| formula | symmetry | theory | result |
|---|---|---|---|
| Zr9V4S | Cmcm | r2SCAN meta-GGA | Zr phonon band center 131 cm-1; V phonon band center 170 cm-1; S phonon band center 248 cm-1 |
| Ba2SnGeSe5 | No. 36 | r2SCAN+rVV10 | density of states at the Fermi level 0.25 per eV per atom |
| Ti2VNi | No. 123 | r2SCAN meta-GGA | electron occupation of the 3d subshell per titanium atom 3.0; titanium 3d band centre (filled states only, Fermi level at zero) -1.83 eV; electron occupation of the 3d subshell per vanadium atom 4.0; vanadium 3d band centre (filled states only, Fermi level at zero) -1.59 eV; electron occupation of the 3d subshell per nickel atom 8.8; nickel 3d band centre (filled states only, Fermi level at zero) -2.56 eV |
| SrBi3O4Cl3 | No. 107 | r2SCAN+rVV10 | formation energy relative to the convex hull 23 meV per atom; cohesive energy (E_coh) 4.11 eV/atom; theoretical density 7.11 g/cm^3; formation enthalpy with spin-orbit coupling -1.721 eV/atom |